Computed values

r²SCAN predicts that K2MoO3(SeO3) in P2_1/c, #14 has a frequency of the most intense IR-active phonon of 809 cm-1, an intensity of the strongest IR band of 892 km/mol, a total infrared intensity of 4464 km/mol and a maximum polar LO phonon wavenumber of 933 cm-1. r²SCAN gives Mg2AgAu3 in P4/mmm, #123 a DOS(EF) of 0.27 per eV per atom.